Calculated properties

Crystal, Space group, Method, Result
La3Zn2In4, C2/m, DFT-r2SCAN, energy above hull 23 meV/atom; cohesive energy 3.30 eV/atom; states at Fermi level 0.56 per eV per atom; unenhanced Sommerfeld coefficient 11.97 mJ/(mol K²); density 6.89 g/cm³
WMn2Pd9, P4/mmm, DFT-r2SCAN, energy above hull 15 meV/atom; cohesive energy 4.54 eV/atom; states at Fermi level 0.42 per eV per atom; unenhanced Sommerfeld coefficient 11.9 mJ/(mol K²); density 11.62 g/cm³; formation energy with spin-orbit coupling -0.259 eV/atom
Ca₆P₃O, "Cmc2₁, no. 36", r2SCAN+rVV10, energy above hull 115 meV/atom; cohesive energy 4.26 eV/atom; states at Fermi level 0.30 per eV per atom; unenhanced Sommerfeld coefficient 7.1 mJ/(mol K²); density 2.27 g/cm³
Sr-Ag-Zn compound Sr₅AgZn₄, "P4/mmm, no. 123", DFT-r2SCAN, energy above hull 44 meV/atom; cohesive energy 1.95 eV/atom; states at Fermi level 0.71 per eV per atom; unenhanced Sommerfeld coefficient 16.8 mJ/(mol K²); density 4.56 g/cm³
yttrium aluminum oxide Y₄Al₂O, "I4/mmm, no. 139", DFT-r2SCAN, energy above hull 81 meV/atom; cohesive energy 4.91 eV/atom; states at Fermi level 0.33 per eV per atom; unenhanced Sommerfeld coefficient 5.46 mJ/(mol K²); density 4.19 g/cm³
Y-Rh-Al compound YRh₃Al₂, "P6/mmm, no. 191", DFT-r2SCAN, energy above hull 124 meV/atom; cohesive energy 5.55 eV/atom; states at Fermi level 0.47 per eV per atom; unenhanced Sommerfeld coefficient 6.72 mJ/(mol K²); density 7.48 g/cm³
Ba-Ca-Ag compound BaCa₅Ag₆, "Cmmm, no. 65", DFT-r2SCAN, energy above hull 51 meV/atom; cohesive energy 2.72 eV/atom; states at Fermi level 0.74 per eV per atom; unenhanced Sommerfeld coefficient 20.9 mJ/(mol K²); density 5.14 g/cm³
Ca2HfRh5Si2, P4/mbm, DFT-r2SCAN, energy above hull 30 meV/atom; cohesive energy 5.59 eV/atom; states at Fermi level 0.27 per eV per atom; unenhanced Sommerfeld coefficient 6.4 mJ/(mol K²); density 8.31 g/cm³; formation energy with spin-orbit coupling -0.886 eV/atom